DFT results

Compound, Space group, System, Theory, Result
monoclinic Am2O6ScTa, "P2_1/c, #14", -, DFT (r2SCAN), Ta 5d orbital occupancy per atom 2.4; DOS-weighted average of E − E_VBM over occupied Ta 5d states -6.96 eV; O 2p orbital occupancy per atom 4.9; DOS-weighted average of E − E_VBM over occupied O 2p states -5.72 eV
ZrS3, Cmcm, "F on S's site, site 4c at 0 0.72 0.25", r2SCAN+rVV10 with HSE06 band edges, (-1/+1) level relative to the valence band maximum 1.47 eV; (-1/+1) level's depth below the conduction band minimum 0.35 eV